Computed values

Q: What does r2SCAN give for LiPdF4 in P2_1/c?
A: The magnetic moment is 0.00 μB/formula unit.